DFT results

Calculations on Cr5Ga (Cmmm) with r2SCAN yield a magnetic moment of 0.50 Bohr magnetons per atom.
With r2SCAN+U, we obtain for weberite-type Na2MgFeF7 a magnetic moment of 0.00 Bohr magnetons per atom.